{"formula": "Ir6NbZr", "sg": "No. 123", "xc": "r2SCAN", "CIE L*": 80, "CIELAB a*": -2, "b* value": -4, "C* (CIELAB color)": 4}
{"formula": "Ag4Pd3", "sg": "No. 71", "xc": "r2SCAN", "CIE L*": 79, "CIELAB a*": 2, "b* value": 5, "C* (CIELAB color)": 5}
{"formula": "BiNNiSr2", "sg": "No. 123", "xc": "r2SCAN", "CIE L*": 74, "CIELAB a*": -3, "b* value": 10, "C* (CIELAB color)": 11}
{"formula": "BaP2Zn", "sg": "No. 139", "xc": "r2SCAN", "CIE L*": 53, "CIELAB a*": 5, "b* value": -10, "C* (CIELAB color)": 12}
{"formula": "GaMn2Nb", "sg": "No. 225", "xc": "r2SCAN", "CIE L*": 75, "CIELAB a*": 4, "b* value": -1, "C* (CIELAB color)": 4}
{"formula": "YAuSb2", "sg": "P4/nmm", "xc": "r2SCAN", "CIE L*": 80, "CIELAB a*": 0.00, "b* value": -2, "C* (CIELAB color)": 2}
{"formula": "BaBi5", "sg": "No. 71", "xc": "r²SCAN+rVV10", "CIE L*": 86, "CIELAB a*": -1, "b* value": 3, "C* (CIELAB color)": 3}
{"formula": "AlAu6Ca12", "sg": "No. 204", "xc": "r2SCAN", "CIE L*": 82, "CIELAB a*": -5, "b* value": 12, "C* (CIELAB color)": 13}
{"formula": "La3P4Pd4", "sg": "No. 71", "xc": "r2SCAN", "CIE L*": 71, "C* (CIELAB color)": 5}
{"formula": "Sc3Pt4Al7", "sg": "C2/m", "xc": "r2SCAN", "CIE L*": 80, "CIELAB a*": 3, "b* value": 8, "C* (CIELAB color)": 8}
{"formula": "NbS2Sn", "sg": "No. 194", "xc": "r2SCAN", "CIE L*": 68, "CIELAB a*": 5, "b* value": -4, "C* (CIELAB color)": 7}
{"formula": "BaCuGe2Mg", "sg": "No. 119", "xc": "r2SCAN", "CIE L*": 73, "CIELAB a*": -1, "b* value": 1, "C* (CIELAB color)": 1}
{"formula": "Co2GaSc", "sg": "No. 123", "xc": "r2SCAN", "CIE L*": 79, "CIELAB a*": -2, "b* value": 6, "C* (CIELAB color)": 6}
{"formula": "GaNi6Te2", "sg": "No. 107", "xc": "r2SCAN", "CIE L*": 83, "CIELAB a*": -1, "b* value": 12, "C* (CIELAB color)": 12}
{"formula": "Ag4Ca2In5", "sg": "No. 71", "xc": "r2SCAN", "CIE L*": 86, "CIELAB a*": -1, "b* value": 2, "C* (CIELAB color)": 2}
{"formula": "InPt4Sm", "sg": "No. 216", "xc": "r2SCAN", "CIE L*": 81, "CIELAB a*": -4, "b* value": 1, "C* (CIELAB color)": 4}
{"formula": "Ga10NiY2", "sg": "No. 139", "xc": "r2SCAN", "CIE L*": 84, "CIELAB a*": -2, "b* value": 1, "C* (CIELAB color)": 2}
{"formula": "Y2Rh3PtGe4", "sg": "P-4m2", "xc": "r2SCAN", "CIE L*": 75, "CIELAB a*": 6, "b* value": 7, "C* (CIELAB color)": 9}
{"formula": "Mg6InGa5", "sg": "Immm", "xc": "r2SCAN", "CIE L*": 88, "CIELAB a*": 4, "b* value": -5, "C* (CIELAB color)": 7}
{"formula": "BaCuZn3", "sg": "Cmcm", "xc": "r2SCAN", "CIE L*": 83, "CIELAB a*": 1, "b* value": 1, "C* (CIELAB color)": 2}
{"formula": "Sc2Pd4Zn3", "sg": "C2/m", "xc": "r2SCAN", "CIE L*": 78, "CIELAB a*": 5, "b* value": 7, "C* (CIELAB color)": 8}
{"formula": "ordered TaTe0.5S1.5", "sg": "No. 44", "xc": "r²SCAN+rVV10", "CIE L*": 59, "CIELAB a*": -7, "b* value": -3, "C* (CIELAB color)": 8}
{"formula": "Ag2LaZn10", "sg": "No. 69", "xc": "r2SCAN", "CIE L*": 88, "CIELAB a*": -3, "b* value": 3, "C* (CIELAB color)": 5}
{"formula": "CaAg2Sn", "sg": "Pmmn", "xc": "r2SCAN", "CIE L*": 84, "CIELAB a*": 2, "b* value": 2, "C* (CIELAB color)": 3}